{"compound": "PbSiAs2", "space_group": "R3m", "method": "PBE+D3(BJ)", "unit cell volume (hexagonal axes) [Å³]": 339.1, "number of formula units Z": 3}
{"compound": "Al3InGa4Sb8", "space_group": "P1", "method": "DFT-PBEsol", "unit cell volume (16 atoms) [Å³]": 472.7, "volume per atom [Å³]": 29.54}